Simulation summary

r2SCAN+rVV10 run on rhombohedral PdO2 in #166, T/K = 600 finished: cubic forces at classical thermal displacements percent of harmonic = 16, four phonon percent of heat carrying phonons scattering = 9, tunnelling percent of conductivity = 0.00
r2SCAN+rVV10 run on tetragonal Si3GeO8 in #121 (remark: doubtful: it includes the strain energy of another functional's geometry) finished: energy of formation = -2.6 eV/atom